Computed values

Crystal & Space group & Case & experimental value & Method & Result \\
\hline
Zr2P2O & C2/m & -3% biaxial strain in the (100) plane & - & PET-MAD-S 1.6 (machine-learned potential) & lowest zone-centre optic mode frequency (negative when imaginary) 104.1 1/cm \\
Cs$_2$O$_8$IBr & I-4m2 & - & - & PBEsol & lowest zone-centre optic mode frequency (negative when imaginary) -37.88 1/cm; ε$_∞$ (isotropic average) 2.610; directionally averaged long-wavelength refractive index 1.615; optical anisotropy Δn (n$_e$ − n$_o$) -0.013 \\
NaLi$_2$BN$_2$ & I4/mmm & - & - & PET-OMAD-S+D3(BJ) (machine-learned potential) & lowest zone-centre optic mode frequency (negative when imaginary) -119.7 1/cm \\
Ga4AlBP6 & P3m1 & - & - & GFN1-xTB (tight binding) & lowest zone-centre optic mode frequency (negative when imaginary) 47.07 1/cm \\
NiAs-type IrSn & P63/mmc & - & - & PET-OMat-S (machine-learned potential) & lowest zone-centre optic mode frequency (negative when imaginary) 97.57 1/cm \\
CaAgI$_5$Br & P1 & - & - & PBEsol & lowest zone-centre optic mode frequency (negative when imaginary) 22.41 1/cm \\
molybdenum diboride (MoB$_2$) & P6$_3$/mmc & in the CrB$_2$ lattice & - & PET-OMat-S (machine-learned potential) & lowest zone-centre optic mode frequency (negative when imaginary) 136.1 1/cm \\
GaAl7N8 & Cmmm & - & - & PBEsol & lowest zone-centre optic mode frequency (negative when imaginary) 176.1 1/cm; average lattice thermal conductivity at 300 K 31.92 W/(m K); lattice thermal conductivity (κ$_{xx}$ + κ$_{yy}$ + κ$_{zz}$)/3 at 300 K with one isotope per element 32.06 W/(m K) \\
C15 YNi$_2$ & - & - & - & r²SCAN & lowest zone-centre optic mode frequency (negative when imaginary) 128.9 1/cm \\
TiPdCu & I4mm & - & - & PBEsol & lowest zone-centre optic mode frequency (negative when imaginary) 168.5 1/cm \\
YAlB & Cmcm & - & - & PET-OMat-S (machine-learned potential) & lowest zone-centre optic mode frequency (negative when imaginary) 86.13 1/cm \\
hafnium silicate (HfSiO$_4$) & Pnc2 & in the SiGeO$_4$ lattice & unstrained HfSiO4 (phase not stated): electronic permittivity = 3.8 & r2SCAN+D3(BJ)-ATM & lowest zone-centre optic mode frequency (negative when imaginary) -83.54 1/cm; ε$_∞$ (isotropic average) 4.044; directionally averaged long-wavelength refractive index 2.011 \\
tetradymite (Bi$_2$Te$_2$S) & - & - & - & r2SCAN+rVV10 & lowest zone-centre optic mode frequency (negative when imaginary) 36.26 1/cm \\
La$_6$Sb$_3$Se$_2$S & C2/m & -3% uniaxial deformation along [010] & - & r²SCAN & lowest zone-centre optic mode frequency (negative when imaginary) 60.03 1/cm \\
HfAuAl & P-6m2 & - & - & HSE06 & lowest zone-centre optic mode frequency (negative when imaginary) 79.50 1/cm \\
BaMgSi$_3$ & I-4m2 & - & - & PBEsol & lowest zone-centre optic mode frequency (negative when imaginary) 117.8 1/cm \\
Nb$_2$Cu & Fmmm & - & - & HSE06 & lowest zone-centre optic mode frequency (negative when imaginary) 116.3 1/cm \\
ScGaN$_2$ & R3m & - & - & PET-OMat-S (machine-learned potential) & lowest zone-centre optic mode frequency (negative when imaginary) 81.76 1/cm \\
Ni$_2$S & Cmcm & in the Ni$_2$Se lattice & - & r2SCAN+rVV10 & lowest zone-centre optic mode frequency (negative when imaginary) 124.3 1/cm \\
Ca$_2$LaLu & P4mm & - & - & HSE06 & lowest zone-centre optic mode frequency (negative when imaginary) 78.36 1/cm \\
Mn$_2$OsSi & Pmmm & +2.4% biaxial (100) strain at constant perpendicular cell length & - & MACE-MPA-0 (machine-learned potential) & lowest zone-centre optic mode frequency (negative when imaginary) 56.12 1/cm \\
Cs2AgAs & Cmcm & +3% biaxial strain in the (001) plane & - & r2SCAN+D4 & lowest zone-centre optic mode frequency (negative when imaginary) 35.98 1/cm; ε$_∞$ (isotropic average) 6.220; directionally averaged long-wavelength refractive index 2.494 \\
CaY2Cu & P4/mmm & - & - & SevenNet-0 (machine-learned potential) & lowest zone-centre optic mode frequency (negative when imaginary) 56.33 1/cm \\
Hf$_2$ZrCN$_2$ & P3m1 & uniaxial strain ∥ [11-20]: +3%, transverse dimensions constant & - & PBEsol & lowest zone-centre optic mode frequency (negative when imaginary) 90.78 1/cm \\